| compound | symmetry | method | remark | result |
|---|---|---|---|---|
| Ba2ZnCl6 | #189 | r2SCAN+rVV10 | - | unit-cell volume 254.7 Å³; number of atoms in the cell 9; volume per atom 28.30 Å³ |
| Tl2CuRhBr6 | #225 | r2SCAN+rVV10 | - | unit-cell volume 1049 Å³; number of atoms in the cell 40 |
| Hg4S3Te | #8 | revPBE | - | unit-cell volume 484.9 Å³; number of formula units Z 2 |
| Ni3Si | #139 | r2SCAN+rVV10 | - | unit-cell volume 165.7 Å³; number of formula units Z 4 |
| Ti2Pd2InGa | #187 | r2SCAN | - | unit-cell volume 97.21 Å³; number of formula units Z 1; volume per atom 16.20 Å³ |
| UPSe | #129 | PET-OMat-S (machine-learned potential) | - | unit-cell volume 124.2 Å³; number of atoms in the cell 6 |
| TaON | #12 | r2SCAN | - | unit-cell volume (24 atoms) 323.0 Å³ |
| Pb4Se3S | #221 | LDA | - | unit-cell volume 215.1 Å³; number of formula units Z 1 |
| MgCd2 | #69 | r2SCAN | - | unit-cell volume 253.4 Å³; number of atoms in the cell 12; volume per atom 21.12 Å³ |
| zinc blende AlAs | - | PBE | - | unit-cell volume 188.7 Å³; number of atoms in the cell 8 |
| RhCo3Ni2Ga6 | #139 | SevenNet-0 (machine-learned potential) | - | unit-cell volume 299.0 Å³; number of atoms in the cell 24; volume per atom 12.46 Å³ |
| TaPCl | #8 | rev-vdW-DF2 | - | unit-cell volume 341.1 Å³; number of atoms in the cell 18 |
| LaCo2As2 | #139 | PBEsol | - | unit-cell volume 166.8 Å³; number of atoms in the cell 10; volume per atom 16.68 Å³ |
| Hg(PF6)Br | #1 | r2SCAN+rVV10 | - | unit-cell volume 138.0 Å³; number of formula units Z 1 |
| KNa2At3 | #139 | r2SCAN+rVV10 | - | unit-cell volume 474.4 Å³; number of formula units Z 2; volume per atom 39.53 Å³ |
| SrReO3 | #36 | r2SCAN | - | unit-cell volume (80 atoms) 1048 Å³ |
| YIrH6 | #166 | HSE06 | - | unit-cell volume (hexagonal axes) 198.8 Å³; number of atoms in the cell 24 |
| SmAgO2 | #166 | r2SCAN | - | unit-cell volume (hexagonal axes, Z = 3) 212.6 Å³ |
| ordered Mg0.8Zn0.2Pt3 | #123 | r2SCAN | - | unit-cell volume 301.6 Å³; number of atoms in the cell 20 |
| AcB2O4I | #2 | r2SCAN | - | unit-cell volume 258.7 Å³; number of formula units Z 2 |
| Na2SnTeO6 | P-31c | r2SCAN | - | unit-cell volume (20 atoms) 264.2 Å³; volume per atom 13.21 Å³ |
| NbN | #186 | MACE-MPA-0 (machine-learned potential) | - | unit-cell volume (4 atoms) 51.84 Å³ |
| Na4ZnPCl3 | #194 | r2SCAN | - | unit-cell volume 386.6 Å³; number of atoms in the cell 18 |
| TlBi2F7 | #14 | r2SCAN | - | unit-cell volume 665.2 Å³; number of formula units Z 4; volume per atom 16.63 Å³ |
| Y4CoSe3 | #13 | r2SCAN | - | unit-cell volume 387.4 Å³; number of atoms in the cell 16; volume per atom 24.21 Å³ |
| face-centered cubic Au | - | LDA | - | unit-cell volume (4 atoms) 66.23 Å³ |
| CoNi3GeSi3 | Pm | GFN1-xTB (tight binding) | doubtful: it relaxed to a cell whose proportions differ from the given one's by over 8% | unit-cell volume (Z = 1) 106.1 Å³ |
| Mn5Co3B8 | #8 | PBEsol | - | unit-cell volume (32 atoms) 252.1 Å³ |
| Th2NbB6C3 | P6/mmm | PBEsol | - | unit-cell volume 129.4 Å³; number of atoms in the cell 12 |
| yttrium iron garnet (Y3Fe5O12) | - | r2SCAN+U | - | unit-cell volume 1904 Å³; number of formula units Z 8 |
| B1 CsF | - | PBEsol+D3 | - | unit-cell volume (Z = 4) 206.7 Å³; volume per atom 25.84 Å³ |
| KAg2PO4 | #121 | HSE06 | - | unit-cell volume (Z = 2) 236.6 Å³; volume per atom 14.79 Å³ |